Calculated properties

compound  symmetry  theory  result
La2IrGa  P21/m  DFT-r2SCAN  elastic stiffness constant C11 75.2 GPa; elastic stiffness constant C12 43.5 GPa; elastic stiffness constant C13 39.6 GPa; elastic stiffness constant C22 105 GPa; elastic stiffness constant C23 62.7 GPa; elastic stiffness constant C33 90.1 GPa
MnPt6Zn5  Cmmm  DFT-r2SCAN  elastic stiffness constant C44 86.1 GPa; elastic stiffness constant C55 87.5 GPa; elastic stiffness constant C66 109 GPa
AgAu₂Cu₂Zn₂  C2/m, no. 12  DFT-r2SCAN  elastic stiffness constant C44 62.6 GPa; elastic stiffness constant C55 36.5 GPa; elastic stiffness constant C66 48.3 GPa; elastic stiffness constant C15 -8.5 GPa; elastic stiffness constant C25 -1.0 GPa; elastic stiffness constant C35 10.7 GPa
BaIn₂IrZn  P4/mmm, no. 123  DFT-r2SCAN  elastic stiffness constant C11 195 GPa; elastic stiffness constant C12 17.6 GPa; elastic stiffness constant C13 15.2 GPa; elastic stiffness constant C33 161 GPa; elastic stiffness constant C44 18.3 GPa; elastic stiffness constant C66 12.5 GPa
C₂HfTa₂  Immm, no. 71  DFT-r2SCAN  elastic stiffness constant C11 454 GPa; elastic stiffness constant C12 96.8 GPa; elastic stiffness constant C13 124 GPa; elastic stiffness constant C22 618 GPa; elastic stiffness constant C23 119 GPa; elastic stiffness constant C33 351 GPa
K2LiGaBi2  Ibam  r2SCAN+rVV10  elastic stiffness constant C44 8.7 GPa; elastic stiffness constant C55 16.3 GPa; elastic stiffness constant C66 10.6 GPa
B₄CaRu  Cmmm, no. 65  DFT-r2SCAN  elastic stiffness constant C44 173 GPa; elastic stiffness constant C55 181 GPa; elastic stiffness constant C66 182 GPa
Al₂Co₃Mn  P3̄m1, no. 164  DFT-r2SCAN  elastic stiffness constant C11 372 GPa; elastic stiffness constant C12 107 GPa; elastic stiffness constant C13 85.6 GPa; elastic stiffness constant C33 404 GPa; elastic stiffness constant C44 104 GPa; elastic stiffness constant C14 44.6 GPa
FeGa₂O₁₂P₃  C2, no. 5  r2SCAN+U and HSE06  elastic stiffness constant C46 -5.3 GPa
CaMgSr₂  I4/mmm, no. 139  DFT-r2SCAN  elastic stiffness constant C11 29.5 GPa; elastic stiffness constant C12 6.0 GPa; elastic stiffness constant C13 14.0 GPa; elastic stiffness constant C33 22.1 GPa; elastic stiffness constant C44 12.9 GPa; elastic stiffness constant C66 9.6 GPa
C₁₁H₁₇N₅S₂  P1̄, no. 2  r2SCAN+rVV10  elastic stiffness constant C44 8.7 GPa; elastic stiffness constant C55 6.7 GPa; elastic stiffness constant C66 4.3 GPa; elastic stiffness constant C14 1.5 GPa; elastic stiffness constant C15 0.1 GPa; elastic stiffness constant C16 -0.9 GPa
IrMoRhV  Pmmm, no. 47  DFT-r2SCAN  elastic stiffness constant C44 224 GPa; elastic stiffness constant C55 172 GPa; elastic stiffness constant C66 168 GPa
V2Mo13  P-1  DFT-r2SCAN  elastic stiffness constant C44 134 GPa; elastic stiffness constant C55 124 GPa; elastic stiffness constant C66 109 GPa; elastic stiffness constant C14 -5.0 GPa; elastic stiffness constant C15 35.7 GPa; elastic stiffness constant C16 -11.2 GPa
Ta7Nb5  Cmmm  DFT-r2SCAN  elastic stiffness constant C44 35.8 GPa; elastic stiffness constant C55 39.8 GPa; elastic stiffness constant C66 35.9 GPa
Fe₂Ir  C2/m, no. 12  DFT-r2SCAN  elastic stiffness constant C46 2.3 GPa
FeInLa₂O₆  P2₁/c, no. 14  r2SCAN+U  elastic stiffness constant C44 88.0 GPa; elastic stiffness constant C55 74.1 GPa; elastic stiffness constant C66 69.2 GPa; elastic stiffness constant C15 -0.9 GPa; elastic stiffness constant C25 -5.9 GPa; elastic stiffness constant C35 7.9 GPa
La₂PPd₂Sn  P6̄m2, no. 187  DFT-r2SCAN  elastic stiffness constant C11 147 GPa; elastic stiffness constant C12 94.1 GPa; elastic stiffness constant C13 56.7 GPa; elastic stiffness constant C33 106 GPa; elastic stiffness constant C44 33.0 GPa
Ba₂Nb₂O₇  C2/m, no. 12  DFT-r2SCAN  elastic stiffness constant C46 15.6 GPa
CeGeTi  I4/mmm, no. 139  DFT-r2SCAN  elastic stiffness constant C11 125 GPa; elastic stiffness constant C12 57.4 GPa; elastic stiffness constant C13 40.8 GPa; elastic stiffness constant C33 131 GPa; elastic stiffness constant C44 45.1 GPa; elastic stiffness constant C66 81.1 GPa
O₇RuY₃  C222₁, no. 20  DFT-r2SCAN  elastic stiffness constant C44 99.4 GPa; elastic stiffness constant C55 90.2 GPa; elastic stiffness constant C66 85.1 GPa
GeMgO₈P₂  C2/m, no. 12  DFT-r2SCAN  elastic stiffness constant C11 196 GPa; elastic stiffness constant C12 92.2 GPa; elastic stiffness constant C13 36.5 GPa; elastic stiffness constant C22 360 GPa; elastic stiffness constant C23 52.0 GPa; elastic stiffness constant C33 134 GPa
AsC₂InSc₄  P6̄m2, no. 187  DFT-r2SCAN  elastic stiffness constant C11 185 GPa; elastic stiffness constant C12 67.7 GPa; elastic stiffness constant C13 44.2 GPa; elastic stiffness constant C33 213 GPa; elastic stiffness constant C44 55.4 GPa
As₂GePd₆  P6̄2m, no. 189  DFT-r2SCAN  elastic stiffness constant C11 208 GPa; elastic stiffness constant C12 156 GPa; elastic stiffness constant C13 143 GPa; elastic stiffness constant C33 165 GPa; elastic stiffness constant C44 50.6 GPa
Au₄Zn₂Zr₃  C2/m, no. 12  DFT-r2SCAN  elastic stiffness constant C44 46.6 GPa; elastic stiffness constant C55 65.4 GPa; elastic stiffness constant C66 61.5 GPa; elastic stiffness constant C15 -30.4 GPa; elastic stiffness constant C25 -12.0 GPa; elastic stiffness constant C35 -8.6 GPa
AlGaSe₄Zn  I4̄, no. 82  DFT-r2SCAN  elastic stiffness constant C16 0.9 GPa
Bi2MnGeS6  R3  DFT-r2SCAN  elastic stiffness constant C15 2.7 GPa
HfP₂Zr  P6₃mc, no. 186  DFT-r2SCAN  elastic stiffness constant C11 225 GPa; elastic stiffness constant C12 98.4 GPa; elastic stiffness constant C13 103 GPa; elastic stiffness constant C33 268 GPa; elastic stiffness constant C44 132 GPa
CuGa₂Rh  Cmme, no. 67  DFT-r2SCAN  elastic stiffness constant C44 81.4 GPa; elastic stiffness constant C55 50.1 GPa; elastic stiffness constant C66 93.3 GPa
Al₂Ru₃Si  Cmmm, no. 65  DFT-r2SCAN  elastic stiffness constant C11 414 GPa; elastic stiffness constant C12 147 GPa; elastic stiffness constant C13 156 GPa; elastic stiffness constant C22 424 GPa; elastic stiffness constant C23 159 GPa; elastic stiffness constant C33 417 GPa
C₉H₁₄AgN₃O₅  P1̄, no. 2  r2SCAN+rVV10  elastic stiffness constant C44 6.1 GPa; elastic stiffness constant C55 4.1 GPa; elastic stiffness constant C66 4.9 GPa; elastic stiffness constant C14 -3.5 GPa; elastic stiffness constant C15 -0.5 GPa; elastic stiffness constant C16 0.6 GPa
Cu₂InLa₈  C2/m, no. 12  DFT-r2SCAN  elastic stiffness constant C46 -3.3 GPa
Se₃Tl₂  C2/c, no. 15  r2SCAN+rVV10  elastic stiffness constant C46 2.0 GPa